First-principles data

3R-NbS2 in R3m / r²SCAN+rVV10 / mean linear thermal expansion at 300 K 8.5 ppm/K / mean linear thermal expansion from 300 to 1000 K 8.7 ppm/K / fully quasi harmonic thermal expansion at 300 K 9.0 ppm/K / electrons part of thermal expansion -0.3 ppm/K / mean Gruneisen parameter at 300 K 0.49 / thermal pressure at 300 K 0.91 MPa/K
orthorhombic lithium aluminum selenide in Pna21 / r²SCAN shifted to the HSE06 gap / onset of direct absorption at 1 per μm 4.24 eV / theoretical onset above band gap 0.07 eV / onset of direct absorption at 10 per μm 4.70 eV / direct absorption at 589 nm 0.00 per μm / efficiency of an ideal solar cell 0.5 μm thick by direct absorption 0.0 %
orthorhombic Al2Ga3Ca3 in Cmcm / DFT-r2SCAN / reflectance (450 nm) 58 % / reflectance (550 nm) 57 % / reflectance (633 nm) 58 % / reflectance (650 nm) 58 %
wurtzite gallium nitride, B_Ga-C_N pair / DFT-HSE06 / net spin moment (charge 0) 1 μB
orthorhombic IrRuO4 in Cmmm / PBEsol+DMFT at 600 K, paramagnetic / mass enhancement by DMFT 1.26 / electronic heat capacity coefficient γ by DMFT, per formula unit 11.2 mJ/(mol K²) / instantaneous local moment by DMFT 1.505 μB / lasting local moment by DMFT 0.35 μB / paramagnet's gap by DMFT 0.0 eV
Fm-3m Rh (111)/P-3m1 Ba3MgNb2O9 (11-20) / r²SCAN+rVV10 with HSE06 band edges (remark: this method failed a lab check: a barrier's change between two metals on one substrate) / electron barrier 0.830 eV / hole barrier 3.43 eV
monoclinic Sn4Cu2La3 in C2/m / DFT-r2SCAN / resistivity times mean free path along worst axis 45.9 ×10⁻¹⁶ Ω m²
tetragonal SnMg2GeP4 in I-4 / DFT-r2SCAN / net magnetic moment 0.00 μB/atom